DFT results

Task: estimate the r²SCAN result for SnBa<sub>2</sub>OF<sub>6</sub> in Cc (remark: signs depend on the cell's orientation).
Answer: piezoelectric modulus e<sub>31</sub> -0.07 C/m², piezoelectric modulus e<sub>32</sub> -0.14 C/m², piezoelectric modulus e<sub>33</sub> 0.02 C/m² and piezoelectric modulus e<sub>35</sub> -0.09 C/m²

Task: estimate the r²SCAN result for ordered Sc<sub>0.5</sub>Al<sub>0.5</sub>N in Pmc2<sub>1</sub>.
Answer: mean static relative permittivity ε<sub>s</sub> 11.7, average polar optical phonon (POP) energy 93 meV and average phonon energy 56 meV

Q: What does GGA-PBEsol give for VMoN in P4/nmm (remark: without LO-TO splitting)?
A: The highest-frequency Γ mode without LO–TO splitting is 626 cm^-1.

Task: estimate the GGA-PBEsol result for NbZrC in P3m1 (3 + 3 superlattice).
Answer: volume 15.1 Å^3/atom